DFT results

With r2SCAN+rVV10, we obtain for GaNb4Te4Se4 (F-43m) a band center ε_5s − E_VBM of occupied Te states of -11.24 eV, a tellurium 5p occupation number per atom of 4.3, a band center ε_5p − E_VBM of occupied Te states of -2.69 eV, a selenium 4p occupation number per atom of 4.3 and a band center ε_4p − E_VBM of occupied Se states of -3.24 eV.

With DFT-r2SCAN, we obtain for orthorhombic RhInSn₂ (No. 63) a λ_dip (reflectance) of 460 nm and a dip reflectance of 55 %.

Calculations on monoclinic YFeF₆ (No. 12) with r2SCAN+U+rVV10 yield an average QTAIM atomic volume of Y of 12.6 Å^3, an average QTAIM atomic volume of Fe of 7.2 Å^3 and an average QTAIM atomic volume of F of 14.1 Å^3.

With DFT-r2SCAN, we obtain for C14 Laves phase KAu2 (P63/mmc) a shear elastic modulus of 25 GPa and an E-modulus of 66 GPa.